orthorhombic Tl2CuCl3F (Cmmm); r2SCAN; in-plane me*: 6.5 m_0; electron DOS effective mass: 13 m_0; 300 K effective density of conduction-band states NC: 1.2e+21 cm^-3; CB1–CB2 separation within the CBM spin channel: 1.94 eV; hole mass: 1.4 m_0; in-plane effective mass of holes: 1.1 m_0
orthorhombic TlGeON (Pca2_1); r2SCAN+rVV10; in-plane me*: 0.42 m_0; electron DOS effective mass: 1.5 m_0; 300 K effective density of conduction-band states NC: 4.5e+19 cm^-3; gap to the next-higher conduction band: 0.00 eV; hole mass: 2.3 m_0; in-plane effective mass of holes: 1.6 m_0
Bi3SbSe6 (P21/m); r2SCAN+rVV10; in-plane me*: 0.21 m_0; electron DOS effective mass: 0.52 m_0; 300 K effective density of conduction-band states NC: 9.3e+18 cm^-3; gap to the next-higher conduction band: 0.28 eV; hole mass: 1.1 m_0; in-plane effective mass of holes: 1.2 m_0
In(NH3)F3 (Aem2); r2SCAN+rVV10; in-plane me*: 0.54 m_0; electron DOS effective mass: 0.53 m_0; 300 K effective density of conduction-band states NC: 9.7e+18 cm^-3; gap to the next-higher conduction band: 3.95 eV; hole mass: 6.2 m_0; in-plane effective mass of holes: 4.6 m_0